DFT (r2SCAN) predicts that orthorhombic BiNb$_6$Sb(351) [Fmmm] has a surface formation energy of 1.41 J/m^2.
DFT (r2SCAN) gives cubic La$_7$Mg [Fm$\bar{3}$m] a La 5d orbital occupancy per atom of 2.4, a centre of gravity of the occupied La 5d states with respect to the Fermi energy of -0.89 eV, a La 4f orbital occupancy per atom of 0.1 and a centre of gravity of the occupied La 4f states with respect to the Fermi energy of -0.56 eV.
r²SCAN+rVV10 gives orthorhombic C$_{11}$H$_{10}$Cl$_2$N$_4$OZn [Fdd2] an energy above hull (E$_{hull}$) of 191 meV/atom, an atomization energy per atom of 4.90 eV atom⁻¹ and a density of 1.68 g/cc.
OFR2 gives monoclinic Cu$_4$GeMg$_2$S$_6$Se$_2$Si [Cm] (at 20 GPa) an average electron effective mass of 0.42 m0.
r²SCAN+U predicts that rhombohedral CaMg$_2$NpO$_6$ [R3] has an atomic volume of 12.4 Å3/atom.
DFT (r2SCAN) gives monoclinic La$_2$O$_6$RhY [P2$_1$/c] an avg. Bader charge (La) of 2.13 e, an avg. Bader charge (Y) of 2.15 e, an avg. Bader charge (Rh) of 1.35 e and an avg. Bader charge (O) of -1.29 e.
HSE06+BSE gives cubic CaS$_2$ [Pa$\bar{3}$] a lowest direct exciton binding energy of 1.274 eV and a 589 nm refractive index with excitonic contributions included of 2.298.
DFT (r2SCAN) predicts that monoclinic Ca$_4$Ni$_2$Zn$_3$ [C2/m] has an interband imaginary permittivity ε″ at 0.5 eV of 73, an interband imaginary permittivity ε″ at 0.75 eV of 55, an interband imaginary permittivity ε″ at 1 eV of 33, an interband imaginary permittivity ε″ at 1.25 eV of 23, an interband imaginary permittivity ε″ at 1.5 eV of 16 and an interband imaginary permittivity ε″ at 2 eV of 10.
r²SCAN + SOC gives orthorhombic As$_2$Cs$_2$Si [Ibam] an intrinsic Seebeck coefficient at 900 K with DOS scattering of 464 uV/K.
DFT-PBEsol predicts that tetragonal AsClNbO$_5$Rb(100) [P4/nmm] (10.0 Å film) has a surface EA of 4.17 eV.
DFT (r2SCAN) predicts that tetragonal B$_2$GaNb$_5$ [I4/mcm] has a B quadrupolar coupling magnitude of 0.572 MHz and a B NQR frequency ν$_{NQR}$ (highest line) of 0.287 MHz.
HSE06 + SOC gives electron carriers in tetragonal CuFSSr [P4/nmm] a S (300 K, doping 1e+18 cm⁻³) of -358 uV/K, a S (300 K, doping 1e+19 cm⁻³) of -173 uV/K and a S (300 K, doping 1e+20 cm⁻³) of -51 uV/K.
r²SCAN0 predicts that Cu3N [Pm-3m] has a highest vibrational frequency at Γ including longitudinal-transverse optical splitting of 699 1/cm and a longitudinal optical phonon frequency at the Γ point of 700 1/cm.
r²SCAN+U gives tetragonal MgNi$_2$O$_4$ [I4$_1$/amd] a net magnetic moment μ of 0.29 μB per atom.
r²SCAN+U predicts that CsCo2O4 [I-4] (remark: the magnetic order is undecided) has a largest atomic magnetic moment of 2.86 μ_B, a saturation magnetic polarisation J$_s$ of 0.09 T and an energy gain of the FM state over the most stable alternative spin configuration of -466 meV per magnetic atom.
MACE-MPA-0 (machine-learned potential) gives tetragonal BeHg$_2$Te$_3$ [I4/mmm] a lowest optical-branch frequency at the BZ center (negative for an imaginary mode) of -313.7 1/cm.
r²SCAN shifted to the HSE06 gap gives hexagonal P$_3$TmZn$_3$ [P6$_3$/mmc] a refractive index extrapolated to infinite wavelength of 3.28, an ion-clamped dielectric constant of 10.8, a n at 589 nm of 3.90, a long-wavelength birefringence of 0.032, a birefringence at 589 nm of 0.039 and a photon energy at which the direct absorption coefficient reaches 1 μm⁻¹ of 2.19 eV.
DFT (r2SCAN) predicts that K3Na2HgF9 [P-3m1] has a magnetic moment on the mercury atom of 0.55 μ_B.
r²SCAN+rVV10 gives Al$_2$O$_3$–HfO$_2$–TiO$_2$ glass (38.9 mol% Al$_2$O$_3$, 54.2 mol% HfO$_2$, 6.9 mol% TiO$_2$) (remark: a learned potential made the glass; this method failed its lab check; its conductivities tend to be low) an AF thermal conductivity at 600 K of 1.14 W m⁻¹ K⁻¹.
SevenNet-l3i5 (machine-learned potential) gives tetragonal Ag$_3$Ti$_4$ZnZr$_4$ [I4mm] an atomic volume of 19.1 Å3/atom.
DFT (r2SCAN) predicts that Zr substituting for Y in Y2Sc5N7 [Immm] (1 in 4) has a unit-cell edge length a of 3.246 angstrom, a b of 4.604 angstrom, a c of 22.73 angstrom, an average distance from the dopant site to its 6 nearest neighbors of 2.253 angstrom and a relative change in mean atomic volume of -1.778 %.
hybrid DFT (HSE06) predicts that triclinic AgCeH2Br8 [P-1] has a computed bandgap energy of 1.14 eV.
r²SCAN+rVV10 predicts that monoclinic F$_8$H$_2$PbRh [C2/m] has a H 1s orbital occupancy per atom of 0.3, a H 1s-band center vs. VBM (occupied states) of -7.96 eV, a F 2p orbital occupancy per atom of 5.5 and a F 2p-band center vs. VBM (occupied states) of -4.18 eV.
r²SCAN + SOC gives Co2NiGe [I4/mmm] a m$_{orb}$(Co) for M ∥ c of 0.065 μ_B, a m$_{orb}$(Ni) for M ∥ c of 0.021 μ_B, a Co orbital moment for magnetization along the a axis of 0.068 μ_B and a Ni orbital moment for magnetization along the a axis of 0.031 μ_B.